Calculated properties

Fe7Al (I4/mmm) was studied in r2SCAN, where its conventional cell volume (Z = 2) equals 189.8 Å³.

Within r2SCAN, Ti7Nb8AgC16 (P-1) is found to have a unit cell volume (32 atoms) of 348.2 Å³.

Within SCAN, Hg4SSe3 (P3m1) is found to have a unit cell volume of 226.3 Å³ and a number of formula units Z of 1.

Within r2SCAN, LiHfIrSn (F-43m) is found to have a unit cell volume (Z = 4) of 264.2 Å³.

Within r2SCAN, Sr2OsZnO6 (C2/m) is found to have a unit-cell volume (Z = 2) of 249.0 Å³.

Within r2SCAN, MgAgAs-type LuNiSb is found to have a cell volume of 242.2 Å³, a number of formula units Z of 4 and a volume per atom of 20.18 Å³.

Within r2SCAN+rVV10, Ca3Pu2Pb3 (P63/mcm) is found to have a cell volume (16 atoms) of 502.7 Å³.

Within PBEsol, Ti2Pt3Rh3 (R-3m) is found to have a volume of the unit cell (hexagonal axes, Z = 3) of 340.7 Å³.

Within MEAM (force field), Mn (manganese) (Fmmm) (remark: doubtful) is found to have a unit cell volume (4 atoms) of 49.87 Å³.

BeZnTeS (Pm) was studied in SG4, where its volume of the unit cell equals 162.9 Å³ and its number of formula units Z equals 2.

Within SevenNet-0 (machine-learned potential), Hf5N5O2 (C2/m) is found to have a unit cell volume (Z = 2) of 281.3 Å³.

ZrZnSn (P6_3/mmc) was studied in HSE06, where its volume of the unit cell (6 atoms) equals 118.2 Å³.

Within rev-vdW-DF2, CsSnS3 (P-1) is found to have a unit-cell volume (10 atoms) of 302.9 Å³.

Within PET-MAD-S 1.6 (machine-learned potential), ScHfAg4 (P4/mmm) is found to have a cell volume V (6 atoms) of 111.2 Å³.

TaHfCN (R3m) was studied in HSE06, where its unit cell volume (hexagonal axes, Z = 3) equals 136.3 Å³.

KBTiO4 (I-4) was studied in r2SCAN, where its unit cell volume equals 206.4 Å³, its number of formula units Z equals 2 and its volume per atom equals 14.74 Å³.